Formula & Symmetry & Method & Computed E$_{gap}$ [eV] \\
\hline
Ba6PtRu2O12Cl2 & P-3m1 & HSE06 & 2.6 \\
Cl4 K1 Tl2 & C2/m & r2SCAN+rVV10 & 1.7 \\
Br1 O4 Sc3 & P4/mmm & LDA (VWN) & 1.7 \\
Sc2S2Te & Immm & GW (G₀W₀@HSE06) & 2.1 \\
La1 S2 Te2 Tl2 Y1 & P2/m & r2SCAN & 0.9 \\
Mg5RhCu4 & P4/mmm & r2SCAN & 0.0 \\
Cu1 Ga1 Hg2 Se4 & Fmm2 & SCAN0 & 1.2 \\
Ba2 I2 Te1 & R-3m & PBE0+SOC & 3.8 \\